Computed values

As measured, WSi2 (hexagonal, P6222) has a band gap of 0.4 eV (film, resistivity vs temperature). When hexagonal tungsten silicide is calculated with DFT (r2SCAN), the computed bandgap energy is 0.12 eV.
When unstrained CdIn2S4 (spinel, Fd-3m) is measured, the band gap is 2.3 eV. When cadmium thioindate (R3m) (in the unit cell of ZnIn₂S₄) is calculated with CAM-B3LYP, the computed bandgap energy is 3.40 eV.
When PuTiF₇ (P2₁) is calculated with hybrid DFT (HSE06), the computed bandgap energy is 2.24 eV.
We ran an optimally tuned hybrid on NdGaTe₂ (P2₁/m) (remark: 4f levels left out) and found that its computed bandgap energy is 1.26 eV.
When Y₃ScO₆ (R3̄) is calculated with hybrid DFT (HSE06), the computed bandgap energy is 6.22 eV.
When carbon bisulfide (P4₂/mnm) is calculated with optB88-vdW, the computed bandgap energy is 2.71 eV.
When C10H8Cl2CuI2N2 (P-1) (+1.5% uniaxial strain along [100], other dimensions held) is calculated with DFT (r2SCAN), the computed bandgap energy is 1.23 eV.
We ran DD-r2SCANH with spin-orbit coupling on CuMg₂GaSe₄ (I4̄) and found that its computed bandgap energy is 2.58 eV.
When Mg₄Rh₂AgAuSb₄ (I4̄) is calculated with hybrid DFT (HSE06), the computed bandgap energy is 0.00 eV.
When CaRuO4F (C2/m) is calculated with hybrid DFT (HSE06), the computed bandgap energy is 1.62 eV.
When YAlGeO5 (Pbam) is calculated with DD-r2SCANH with spin-orbit coupling, the computed bandgap energy is 7.33 eV.
When CuGaSnTe4 (I-4) (on the lattice of CuAlSnTe4) is calculated with hybrid DFT (HSE06), the computed bandgap energy is 0.96 eV.
When AgCrZrSe₄ (Imma) is calculated with hybrid DFT (HSE06), the computed bandgap energy is 0.97 eV.
We ran hybrid DFT (HSE06) on Ba₂RuF₈ (C2/m) and found that its computed bandgap energy is 2.84 eV.
We ran hybrid DFT (HSE06) on AlVO3 (Pnma) and found that its computed bandgap energy is 3.21 eV.
When PbHgTe₂ (Amm2) (at 4 GPa) is calculated with DFT (r2SCAN), the computed bandgap energy is 0.00 eV.